| Compound | Method | Cell volume V (4 atoms) [Å³] |
|---|---|---|
| wurtzite InAs | r2SCAN+D3(BJ) | 112.0 |